DFT results

Q: What does PBEsol give for tetragonal intermetallic Co2PtRh12 [I4/m, tetragonal]?
A: The unit-cell volume (Z = 2) is 397.9 Å³.

Q: What does r2SCAN+rVV10 give for TaNiTe5 [Cmcm]?
A: The conventional cell volume (Z = 4) is 747.5 Å³.

Q: What does PBEsol give for monoclinic Ag1 Cd2 Cu3 Ge2 Te8 [C2, monoclinic]?
A: The cell volume (Z = 2) is 921.7 Å³.

Q: What does HSE06 give for SrAg2GeS4 [Pmn21]?
A: The cell volume (16 atoms) is 396.5 Å³.

Q: What does PET-MAD-S 1.6 (machine-learned potential) give for cubic TcO3 (technetium trioxide) [Pm-3m, cubic]?
A: The volume of the conventional unit cell (4 atoms) is 52.00 Å³ and the volume per atom is 13.00 Å³.

Q: What does vdW-DF-cx give for cubic intermetallic IrRe3 [Pm-3m, cubic]?
A: The unit cell volume is 57.80 Å³ and the number of atoms in the cell is 4.

Task: estimate the r2SCAN+rVV10 result for orthorhombic Er5CoSb2 (erbium cobalt antimonide) [Pnma, orthorhombic].
Answer: cell volume V (32 atoms) 800.0 Å³

Q: What does r2SCAN+rVV10 give for Ca2CuAsTe [P63/mmc]?
A: The unit-cell volume is 240.5 Å³ and the number of atoms in the cell is 10.

Q: What does r2SCAN+rVV10 give for monoclinic Cs2 H2 O11 S3 [C2, monoclinic]?
A: The conventional cell volume is 590.0 Å³ and the number of formula units Z is 2.

Task: estimate the PET-OMat-S (machine-learned potential) result for monoclinic MgHgPb2As4 (magnesium mercury lead arsenide) [C2, monoclinic].
Answer: unit-cell volume (16 atoms) 492.9 Å³

Q: What does r2SCANh give for monoclinic Ge1 Na1 O5 Rb1 Sn1 [P21/c, monoclinic]?
A: The unit cell volume is 596.2 Å³ and the number of atoms in the cell is 36.

Task: estimate the LDA result for rhombohedral C3 Ge7 Si4 [R3m, rhombohedral].
Answer: unit cell volume (hexagonal axes, Z = 3) 693.4 Å³ and volume per atom 16.51 Å³

Q: What does r2SCAN give for tetragonal InGaN2 (indium gallium nitride) [P-421m, tetragonal]?
A: The cell volume V is 854.4 Å³ and the number of formula units Z is 16.

Task: estimate the r2SCAN result for Ti3Al7Ge2 [C2/m].
Answer: volume of the conventional unit cell (24 atoms) 372.7 Å³ and volume per atom 15.53 Å³

Q: What does PBEsol+U give for orthorhombic MgCd2ZnTe4 (magnesium cadmium zinc telluride) [Pmm2, orthorhombic]?
A: The volume of the unit cell is 257.3 Å³ and the number of formula units Z is 1.

Q: What does PET-OMat-S (machine-learned potential) give for tetragonal intermetallic Ru8Cu [I4/mmm, tetragonal]?
A: The conventional cell volume is 246.1 Å³ and the number of formula units Z is 2.

Q: What does PBEsol give for Ca2SrAl2As4 [C2/m]?
A: The cell volume V is 434.2 Å³ and the number of formula units Z is 2.

Q: What does r2SCAN give for L10 platinum manganese?
A: The unit cell volume (Z = 1) is 29.38 Å³.

Q: What does r2SCAN give for NdCdPO [R-3m]?
A: The unit cell volume (hexagonal axes) is 472.6 Å³ and the number of formula units Z is 6.

Q: What does r2SCAN+U give for orthorhombic CaNiIn2O5 (calcium nickel indium oxide) [Pnma, orthorhombic]?
A: The unit cell volume (Z = 8) is 861.1 Å³.

Q: What does r2SCAN+rVV10 give for rhombohedral Fr2AuBr (francium gold bromide) [R-3m, rhombohedral]?
A: The unit cell volume (hexagonal axes) is 584.0 Å³ and the number of atoms in the cell is 12.

Task: estimate the LDA result for TiN (titanium nitride).
Answer: unit cell volume 72.66 Å³, number of formula units Z 4 and volume per atom 9.083 Å³

Q: What does PBEsol give for dhcp cobalt?
A: The conventional cell volume is 41.38 Å³ and the number of atoms in the cell is 4.

Q: What does r2SCAN give for tetragonal KAcSn2O6 (potassium actinium tin oxide) [I-42m, tetragonal]?
A: The unit cell volume (20 atoms) is 271.2 Å³.

Task: estimate the SevenNet-l3i5 (machine-learned potential) result for cubic Ba2CrTaO6 (barium chromium tantalum oxide) [Fm-3m, cubic] (remark: not the ground state).
Answer: unit cell volume 542.5 Å³ and number of atoms in the cell 40

Task: estimate the HSE06 result for orthorhombic As2 B3 In1 N2 [Amm2, orthorhombic] (remark: doubtful: it relaxed to a cell whose proportions differ from the given one's by over 8%).
Answer: cell volume 283.0 Å³, number of formula units Z 2 and volume per atom 17.69 Å³

Q: What does r2SCAN+rVV10 give for NaTlRe2O8 [P-3m1]?
A: The unit cell volume (12 atoms) is 225.1 Å³ and the volume per atom is 18.76 Å³.

Task: estimate the HSE06 result for Cu5Au5Sn2 [P2].
Answer: volume of the conventional unit cell 192.8 Å³, number of formula units Z 1 and volume per atom 16.07 Å³

Task: estimate the r2SCAN+rVV10 result for tetragonal InAlP2 (indium aluminum phosphide) [I-42d, tetragonal].
Answer: volume of the conventional unit cell 363.8 Å³ and number of formula units Z 4

Q: What does r2SCAN+rVV10 give for tetragonal Y2MoO6 (yttrium molybdenum oxide) [P-421m, tetragonal]?
A: The cell volume (18 atoms) is 232.6 Å³.

Q: What does HSE06 give for orthorhombic As1 Nb1 O4 [Cmc21, orthorhombic]?
A: The unit-cell volume (24 atoms) is 314.1 Å³.

Task: estimate the r2SCAN result for tetragonal Y6In3O2 (yttrium indium oxide) [I4/mmm, tetragonal].
Answer: unit cell volume (22 atoms) 541.5 Å³